Computed values

At the r2SCAN meta-GGA level, TiCoGe (titanium cobalt germanide) [#189] shows a unit-cell volume (9 atoms) of 121.4 Å³.
At the r²SCAN+rVV10 level, Fe3GeO6 [R3] shows a unit-cell volume (hexagonal axes, 30 atoms) of 296.1 Å³.
According to WC, SrCaAsBr [P4/mmm] has a unit-cell volume of 114.4 Å³ and a number of formula units Z of 1.
At the r²SCAN+U level, TlMnO₂ (thallium manganese oxide) [#2] shows a unit-cell volume (Z = 6) of 433.4 Å³ and a volume per atom of 18.06 Å³.
According to r2SCAN meta-GGA, Pd₂Pt₂Te (palladium platinum telluride) [#63] has a unit-cell volume of 379.4 Å³ and a number of atoms in the cell of 20.
At the DFT-LDA level, B4As3P [Cm] shows a unit-cell volume (Z = 2) of 204.4 Å³ and a volume per atom of 12.78 Å³.
At the DFT (PBE) level, PbSi3C3Sn [Pm] shows a unit-cell volume (16 atoms) of 253.6 Å³.
At the r²SCAN+rVV10 level, IrSeBr [#59] shows a unit-cell volume (6 atoms) of 139.4 Å³.